Simulation summary

[DFT-r2SCAN] GdNi3 [R-3m] (remark: not an altermagnet): current spin polarization P (maximized over direction) = 0.00 %, largest altermagnetic band splitting = 0.00 eV, average AM spin splitting = 0.000 eV